Crystal  Symmetry  Functional  Result
ScY₃Na₄S₈  R-3m  r2SCAN  unit cell volume (hexagonal axes, 48 atoms) 1058 Å³
Zn₂CuBa  R-3m  PBEsol  volume of the unit cell (hexagonal axes, Z = 3) 271.3 Å³